With RPA+ on HSE06's orbitals, we obtain for Hf_i diffusion in zinc blende cadmium telluride (+4 charge state) (remark: this method missed its lab check) an activation energy for 3D migration of 1.85 eV.